Crystal & Space group & Theory & Remark & Total spin moment [μB per formula unit] \\
\hline
La$_{2}$Gd$_{2}$ON$_{3}$ & #6 & LDA+U & another spin order may be lower & 14.08 \\
Al$_{4}$CuIr$_{2}$Mo & #99 & LDA (VWN) & - & 0.00 \\
Pd$_{5}$Co & #65 & r²SCAN & - & 3.73 \\
PuCa$_{2}$SrTe$_{4}$ & #10 & r²SCAN+rVV10 & - & 5.94 \\